[r2SCAN] Ca3Pd2Zn2As4 (space group P-3m1): DOS at the Fermi level = 0.36 per eV per atom